With r²SCAN, we obtain for orthorhombic Sr2Si (space group Pnma) a unit cell volume of 400.2 Å³, a number of atoms in the cell of 12 and a volume per atom of 33.35 Å³.
With WC, we obtain for α-Sn (space group Fd-3m) a unit cell volume of 283.8 Å³ and a number of atoms in the cell of 8.
Calculations on the Ag-Al compound Ag3Al (space group R3) with r²SCAN yield a unit cell volume (hexagonal axes, 60 atoms) of 1006 Å³.
With r²SCAN+rVV10, we obtain for Ge3SiTe5 (space group P21/c) a unit cell volume of 2154 Å³, a number of atoms in the cell of 72 and a volume per atom of 29.92 Å³.
With LDA, we obtain for Pb4GeS4Se (space group R3m) a unit cell volume (hexagonal axes, Z = 3) of 714.4 Å³.
Calculations on VCu2 (space group Immm) with vdW-DF-cx yield a unit cell volume (Z = 2) of 71.51 Å³.
With TM, we obtain for Heusler YAg2In a unit cell volume (16 atoms) of 327.9 Å³ and a volume per atom of 20.50 Å³.
With GGA-PBE, we obtain for ZrFe4As2 (space group P42/mnm) a unit cell volume (Z = 2) of 190.4 Å³ and a volume per atom of 13.60 Å³.
With HSE06, we obtain for Nb3ZrSi2Sn2 (space group P-6m2) a unit cell volume (16 atoms) of 312.3 Å³.
With r²SCAN, we obtain for Pd7AgSb2 (palladium silver antimonide) (space group I4/mmm) a unit cell volume (Z = 2) of 354.0 Å³ and a volume per atom of 17.70 Å³.
With PBEsol0, we obtain for ZnIn2SnAs4 (zinc indium tin arsenide) (space group I-42m) a unit cell volume (16 atoms) of 415.1 Å³.
With BEEF-vdW, we obtain for MgAuAl (space group F-43m) a unit cell volume of 247.7 Å³ and a number of atoms in the cell of 12.
Calculations on LiNi3C (lithium nickel carbide) (space group Pm-3m) with SevenNet-l3i5 (machine-learned potential) yield a unit cell volume (Z = 1) of 52.90 Å³ and a volume per atom of 10.58 Å³.
Calculations on Ru2MnSb (space group Fm-3m) with r²SCAN yield a unit cell volume of 239.5 Å³ and a number of atoms in the cell of 16.
Calculations on SnGeSi4 (space group P3m1) with GFN1-xTB (tight binding) yield a unit cell volume (Z = 2) of 285.6 Å³.
With SevenNet-l3i5 (machine-learned potential), we obtain for HfTiCr2N4 (space group P2/m) a unit cell volume of 76.20 Å³ and a number of formula units Z of 1.
Calculations on LuNi7O12 (lutetium nickel oxide) (space group Im-3) with CHGNet 0.3.0 (machine-learned potential) yield a unit cell volume (Z = 2) of 382.6 Å³.
With rSCAN, we obtain for the Li-Ir-In compound LiIrIn2 (space group Fm-3m) a unit cell volume of 272.7 Å³ and a number of atoms in the cell of 16.
Calculations on ordered PbS0.5Se0.25Te0.25 (space group P3m1) with PET-OMat-S (machine-learned potential) yield a unit cell volume of 301.1 Å³ and a number of atoms in the cell of 8.
Calculations on Cd3Zn2Te5 (space group I-4m2) with GGA-PBEsol yield a unit cell volume (20 atoms) of 632.1 Å³ and a volume per atom of 31.60 Å³.
With GGA-PBE, we obtain for CuPt-ordered Ga2SbAs (space group R3m) a unit cell volume (hexagonal axes) of 322.3 Å³ and a number of formula units Z of 3.
Calculations on the Ba-Sr-Ag-Bi compound BaSrAgBi (space group F-43m) with r²SCAN yield a unit cell volume (16 atoms) of 557.7 Å³.
Calculations on Ca2AuN (calcium gold nitride) (space group R3m) with HSE06 yield a unit cell volume (hexagonal axes, 12 atoms) of 246.1 Å³.
With SevenNet-l3i5 (machine-learned potential), we obtain for Ni2AlSi2Ge (space group P21) a unit cell volume of 164.7 Å³ and a number of atoms in the cell of 12.
Calculations on Hf2GeSi2 (space group P4/mbm) with PET-OMat-S (machine-learned potential) yield a unit cell volume of 175.9 Å³ and a number of formula units Z of 2.
Calculations on Ba3YTe4 (barium yttrium telluride) (space group P2/c) with r²SCAN+rVV10 yield a unit cell volume (16 atoms) of 619.2 Å³.
With r²SCAN, we obtain for Zr2InSn3H4 (zirconium indium tin hydride) (space group C2) a unit cell volume (20 atoms) of 311.8 Å³.
Calculations on NaGaCl2 (sodium gallium chloride) (space group Cmcm) with r²SCAN+rVV10 yield a unit cell volume of 365.6 Å³, a number of formula units Z of 4 and a volume per atom of 22.85 Å³.
Calculations on Li6CaCeO6 (lithium calcium cerium oxide) (space group P-31c) with r²SCAN yield a unit cell volume of 310.0 Å³ and a number of formula units Z of 2.
With GGA-PBE, we obtain for ordered Sn0.5Ge0.25Si0.25O2 (space group Imm2) a unit cell volume of 258.6 Å³, a number of atoms in the cell of 24 and a volume per atom of 10.77 Å³.
With GGA-PBEsol, we obtain for Rh2Cu (space group I4/mcm) a unit cell volume of 160.3 Å³ and a number of formula units Z of 4.
With PET-OMAD-S+D3(BJ) (machine-learned potential), we obtain for GaAl2B3N6 (space group Amm2) a unit cell volume (Z = 2) of 261.3 Å³.